{"compound": "K2LaClF4", "space_group": "P4/mmm, tetragonal", "method": "r²SCAN+rVV10, Reuss's bound at 300 K", "Reuss bulk modulus KR at 300 K (r2SCAN) [GPa]": 34}
{"compound": "matlockite-type strontium chloride fluoride", "method": "r²SCAN, Reuss's bound at 300 K", "Reuss bulk modulus KR at 300 K (r2SCAN) [GPa]": 49, "measured": "bulk modulus 61 GPa"}
{"compound": "Th2Ir3Al9", "space_group": "Cmcm, orthorhombic", "method": "r²SCAN, Reuss's bound at 300 K", "Reuss bulk modulus KR at 300 K (r2SCAN) [GPa]": 141.3}
{"compound": "Rb2LuSi4O10F", "space_group": "P2_1/m, monoclinic", "method": "r²SCAN, Reuss's bound at 300 K", "Reuss bulk modulus KR at 300 K (r2SCAN) [GPa]": 52.7}